CsRbCd2Sb2 (P4mm) by HSE06 => unit cell volume (6 atoms) 217.0 Å³
VMnLi$_2$F$_6$ (R3, no. 146) by r2SCAN+U => unit cell volume (hexagonal axes, 60 atoms) 657.0 Å³
Bi$_3$Lu$_3$Ca$_2$ (P6$_3$/mcm, no. 193) by r²SCAN => volume of the conventional unit cell 455.5 Å³, number of formula units Z 2
PtNiCo (P2/m, no. 10) by r²SCAN => conventional cell volume (Z = 2) 74.58 Å³
Zn$_2$HgMg$_3$S$_2$Se$_4$ (P1, no. 1) by PBEsol => conventional cell volume 287.8 Å³, number of atoms in the cell 12
Ag$_4$Sr$_2$Ba$_2$SbAs$_3$ (Cm, no. 8) by PBEsol (remark: doubtful: it relaxed to a cell whose proportions differ from the given one's by over 8%) => unit cell volume 629.0 Å³, number of formula units Z 2, volume per atom 26.21 Å³
Al$_3$InP$_4$ (Pmm2, no. 25) by TM => volume of the unit cell 171.0 Å³, number of formula units Z 1
NbTaO$_5$ (P1, no. 1) by r²SCAN => unit cell volume 269.7 Å³, number of formula units Z 3
Y4OsBr4 (C2/c) by r²SCAN => volume of the unit cell 1042 Å³, number of atoms in the cell 36
WTa$_3$ (P4/mmm, no. 123) by EAM (force field) => unit-cell volume (4 atoms) 69.38 Å³
GaAuO$_2$ (R-3m, no. 166) by r²SCAN => unit cell volume (hexagonal axes) 144.4 Å³, number of formula units Z 3
galena (lead(II) sulfide) by PBEsol => cell volume V 205.7 Å³, number of atoms in the cell 8
MgLi$_2$SiS$_2$Te$_2$ (C2, no. 5) by PET-OMat-S (machine-learned potential) => unit cell volume 399.0 Å³, number of formula units Z 2
Ga$_4$Al$_2$PBi$_2$Sb$_3$ (P1, no. 1) by PET-OMat-S (machine-learned potential) => cell volume (12 atoms) 354.1 Å³
La4CeP5 (I4/m) by r2SCAN+rVV10 => unit-cell volume (Z = 2) 544.6 Å³
ZnUBa$_2$O$_6$ (Fm-3m, no. 225) by PBEsol => volume of the conventional unit cell 581.5 Å³, number of formula units Z 4
Sn$_2$Mo (P6$_2$22, no. 180) by r²SCAN => unit cell volume 374.8 Å³, number of formula units Z 6
Re$_2$N$_3$ (Cmcm, no. 63) by r²SCAN => volume of the unit cell (Z = 4) 214.2 Å³
Fe$_2$AgNaS$_4$ (Pc, no. 7) by r²SCAN => volume of the unit cell 356.8 Å³, number of atoms in the cell 16
RhNiCl$_6$ (C2, no. 5) by PBE+D3(BJ) => unit cell volume (16 atoms) 339.8 Å³
Nb2W3Mo3 (Immm) by r²SCAN => unit cell volume 260.3 Å³, number of formula units Z 2, volume per atom 16.27 Å³
TlFeB2O6 (R-3) by r²SCAN (remark: not the ground state) => volume of the unit cell (hexagonal axes, Z = 3) 305.8 Å³
GaIn$_2$La$_3$ (P-3m1, no. 164) by r2SCAN+D3(BJ) => unit cell volume (6 atoms) 174.4 Å³
chalcopyrite copper gallium selenide (I-42d, no. 122) by PBEsol => unit cell volume (16 atoms) 344.4 Å³